DFT results

Formula & Symmetry & Theory & Average electron effective mass m$_{e}$* from G0W0 [m₀] \\
\hline
Ti3Sn7O20 & Cmmm & G0W0 from r2SCAN, with spin-orbit coupling where it matters, averaged at 300 K, over all directions & 1.904 \\